Computed values

Within r2SCAN+U with spin–orbit coupling, electrons in SrNiO3 (P63mc) is found to have a Seebeck coefficient at 900 K and a carrier concentration of 1e+18 cm⁻³ of -844 uV/K, a Seebeck coefficient at 900 K and a carrier concentration of 1e+19 cm⁻³ of -646 uV/K, a Seebeck coefficient at 900 K and a carrier concentration of 1e+20 cm⁻³ of -448 uV/K and a Seebeck coefficient at 900 K and a carrier concentration of 1e+21 cm⁻³ of -251 uV/K. Au3Nb12Ta (Pmmm, No. 47) was studied in r2SCAN, where its occupation n_5d per Ta atom equals 3.9, its EF-referenced center of mass of the occupied Ta 5d partial DOS equals -1.91 eV, its occupation n_4d per Nb atom equals 4.3, its EF-referenced center of mass of the occupied Nb 4d partial DOS equals -1.95 eV, its occupation n_5d per Au atom equals 9.4 and its EF-referenced center of mass of the occupied Au 5d partial DOS equals -5.66 eV. Within r2SCAN, RhScSb (F-43m, No. 216) is found to have an optical absorption per unit volume of a small spherical particle in water between 400 and 700 nm of 7.3 μm²/μm³ and an optical absorption per unit volume of a small spherical particle in water between 700 and 1350 nm of 14 μm²/μm³. Within r2SCAN, CoLi5H8 (Cmmm, No. 65) is found to have an electron effective mass me* along the a direction of 0.60 m_e, a b-axis electron effective mass of 1.1 m_e and a me* along c of 2.4 m_e. phosphorene monolayer in contact with Pt(100) was studied in r2SCAN+rVV10, where its work of separation without relaxation equals 3.231 J m⁻², its equilibrium interlayer distance deq equals 2.031 Å, its contact work function equals 5.814 eV and its shift of the vacuum level caused by the 2D overlayer equals -1.433 eV. MgCr2SnSe6 (R3) was studied in r2SCAN, where its B/G equals 1.89, its longitudinal wave velocity equals 4.76 km s⁻¹, its shear wave velocity equals 2.65 km s⁻¹, its average sound velocity equals 2.95 km s⁻¹, its θ_Debye equals 313 K and its minimum lattice thermal conductivity equals 0.71 W m-1 K-1. Within r2SCAN+rVV10, CrH2C4PO4 (Cmce, No. 64) is found to have a lattice vibrational free energy at 50 K of 126 meV/atom, a lattice vibrational free energy at 100 K of 123 meV/atom, a lattice vibrational free energy at 200 K of 113 meV/atom, a lattice vibrational free energy at 298 K of 97 meV/atom, a lattice vibrational free energy at 600 K of 19 meV/atom and a lattice vibrational free energy at 1000 K of -132 meV/atom. Within r2SCAN, Ti2ZrCaO7 (P-1, No. 2) is found to have a C11 of 264 GPa, a C12 of 99.7 GPa, a C13 of 133 GPa, a C22 of 273 GPa, a C23 of 131 GPa and a C33 of 321 GPa.